DFT results

ZrPtSi2 [Cmcm], Ga-on-Si substitution (Ga_Si) (3-fold site), 1 in 36 by LDA -> mean density of states in a window of roughly ±0.4 eV centred on EF 0.262 states/eV per atom
WCo2Ni [P4/mmm], Pd-on-Ni substitution (Pd_Ni), 1 in 8 by optB86b-vdW (remark: doubtful: the average over energy may be far from the value at the Fermi level itself, and can even change the other way) -> mean density of states in a window of roughly ±0.4 eV centred on EF 0.875 states/eV per atom
Nb2Mo5W5 [P2/c], +1% biaxial strain in the (001) plane, other dimensions held by r2SCAN+SOC -> mean density of states in a window of roughly ±0.4 eV centred on EF 0.456 states/eV per atom
Ba4In4AsP3 [Pm] by PBEsol -> mean density of states in a window of roughly ±0.4 eV centred on EF 0.214 states/eV per atom, BaInP–BaInAs mixing energy (Pnma endmembers as reference) 1.358 meV per atom
UTcC2 [Pnma] by HSE12 -> mean density of states in a window of roughly ±0.4 eV centred on EF 0.567 states/eV per atom
Co8Ge5Si3 [R3] by HSE06 -> mean density of states in a window of roughly ±0.4 eV centred on EF 0.308 states/eV per atom
La2Pt4GeSi3 [P-4m2], neutral La antisite on the Pt site (La_Pt) (site 1 of 3), 30-atom cell by HSE06 -> mean density of states in a window of roughly ±0.4 eV centred on EF 0.352 states/eV per atom
Ti4O [Pm-3m] by SCAN -> mean density of states in a window of roughly ±0.4 eV centred on EF 0.793 states/eV per atom
Fe6Al2B [P-62m], neutral Fe vacancy defect (v_Fe) (13-fold site), 27-atom cell by HSE06 -> mean density of states in a window of roughly ±0.4 eV centred on EF 0.253 states/eV per atom, spin polarisation of the electronic states near the Fermi level -45.74 %, net spin magnetisation per cell 44.16 μ_B, maximum local spin moment 2.933 μ_B
Ta5BGe3 [P6_3/mcm], neutral C interstitial defect (C_i), 36-atom cell by r2SCAN -> mean density of states in a window of roughly ±0.4 eV centred on EF 0.386 states/eV per atom
AgZnIn [P3m1] by HSE06 (remark: doubtful) -> mean density of states in a window of roughly ±0.4 eV centred on EF 0.289 states/eV per atom
Bi2Te3-type In2Te3 [R-3m] by r2SCAN+D3(BJ) -> mean density of states in a window of roughly ±0.4 eV centred on EF 0.290 states/eV per atom
VZn3Ga3 [R-3m] by LDA -> mean density of states in a window of roughly ±0.4 eV centred on EF 0.274 states/eV per atom, polycrystalline shear modulus in the Voigt-Reuss-Hill approximation 72.67 GPa, modulus of elasticity (Hill average) 181.6 GPa, elastic stiffness coefficient c11 245.3 GPa, elastic stiffness coefficient c12 80.18 GPa, elastic stiffness coefficient c13 54.33 GPa
ScPdCu3Ni [R3m] by r2SCAN -> mean density of states in a window of roughly ±0.4 eV centred on EF 0.441 states/eV per atom, frequency of the highest optical mode at Γ in the computed cell 352.6 cm^-1, ScPdNi4–ScPdCu4 mixing energy (F-43m endmembers as reference) -13.16 meV per atom
Sb2As2Te3 [Pm], at 1.5 GPa by r2SCAN+rVV10 (remark: doubtful: the k-mesh, or the interpolation on it, may be too coarse) -> mean density of states in a window of roughly ±0.4 eV centred on EF 0.164 states/eV per atom
Cu3SbS4 [Pmn2_1], In-on-Sb substitution (In_Sb), 1 in 4 by HSE06 -> mean density of states in a window of roughly ±0.4 eV centred on EF 0.292 states/eV per atom